DFT results

compound & symmetry & method & maximum spin moment within an atomic sphere [μ_B] & avg. spin splitting (VBM − 1 eV to VBM) [eV] & average spin splitting in the lowest 1 eV of unoccupied states [eV] & maximal spin polarization P of the charge current [%] & ΔE (lowest non-altermagnetic order minus lowest altermagnetic order) [meV per magnetic atom] \\
\hline
CuFeAlS4 & P4_122 & r²SCAN & 2.09 & 0.027 & 0.028 & 39 & 0.6 \\